First-principles data

Q: What does r²SCAN give for Mg2GaCr3S8 in R-3m?
A: The mean phonon frequency (Mg) is 266 cm-1, the mean phonon frequency (Ga) is 149 cm-1, the mean phonon frequency (Cr) is 235 cm-1 and the mean phonon frequency (S) is 263 cm-1.

Q: What does r2SCAN+rVV10 give for ordered Sn$_{0.5}$Ge$_{0.5}$S in #11?
A: The electron mass (at 27° from the normal to the bc plane) is 0.31 m_e, the electron mass (along b) is 0.38 m_e and the electron mass (at 5° from [10−1]) is 0.80 m_e.

Q: What does MACE-MPA-0 (machine-learned potential) give for NiAl$_{12}$ in #204?
A: The longitudinal speed of sound in a polycrystal is 6.223 km/s, the transverse speed of sound in a polycrystal is 3.078 km/s and the elastic Debye temperature is 407.0 K.

Q: What does r2SCAN+rVV10 give for Rb$_2$Zn$_2$Te$_3$ in #12?
A: The energy above hull is 69 meV/atom, the cohesive energy is 2.62 eV/atom, the density is 4.60 g/cm³ and the formation energy with spin-orbit coupling is -0.820 eV/atom.

Task: estimate the r²SCAN result for TaFe$_4$Rh in #216.
Answer: volume 12.9 Å³ per atom

Task: estimate the r2SCAN+U result for Fr$_2$KMn$_2$F$_7$ in #139.
Answer: mean Bader charge (Fr) 0.92 e, mean Bader charge (K) 0.91 e, mean Bader charge (Mn) 1.64 e and mean Bader charge (F) -0.86 e

Task: estimate the r2SCAN+U result for KCu2SnF8 in P-1.
Answer: mean Bader charge (K) 0.91 e, mean Bader charge (Cu) 1.13 e, mean Bader charge (Sn) 2.83 e and mean Bader charge (F) -0.75 e

Task: estimate the r2SCAN+rVV10 result for BaCdSe2 in Pnma.
Answer: shear modulus 21 GPa and Young's modulus 53 GPa